{"compound": "Ta5VMn4", "space_group": "P4/mmm", "method": "DFT (r2SCAN)", "energy above the ground-state hull [meV/atom]": 32, "E_coh [eV per atom]": 5.84, "N(EF) [per eV per atom]": 0.41, "Sommerfeld parameter γ from the bare DOS at EF [mJ/(mol K²)]": 9.7, "ρ_calc [g/cm^3]": 13.51, "formation energy with SOC [eV per atom]": -0.117}
{"compound": "Co2CeAs2", "space_group": "I4/mmm, no. 139", "method": "DFT (r2SCAN)", "energy above the ground-state hull [meV/atom]": 41, "E_coh [eV per atom]": 4.58, "N(EF) [per eV per atom]": 0.62, "Sommerfeld parameter γ from the bare DOS at EF [mJ/(mol K²)]": 7.35, "ρ_calc [g/cm^3]": 8.17}
{"compound": "SnNiZr4", "space_group": "P4/mcc, no. 124", "method": "DFT (r2SCAN)", "energy above the ground-state hull [meV/atom]": 87, "E_coh [eV per atom]": 5.46, "N(EF) [per eV per atom]": 0.89, "Sommerfeld parameter γ from the bare DOS at EF [mJ/(mol K²)]": 12.54, "ρ_calc [g/cm^3]": 7.19, "formation energy with SOC [eV per atom]": -0.353}
{"compound": "Ni2Pd13", "space_group": "P-1", "method": "DFT (r2SCAN)", "energy above the ground-state hull [meV/atom]": 12, "E_coh [eV per atom]": 4.17, "N(EF) [per eV per atom]": 1.05, "Sommerfeld parameter γ from the bare DOS at EF [mJ/(mol K²)]": 37.2, "ρ_calc [g/cm^3]": 11.43}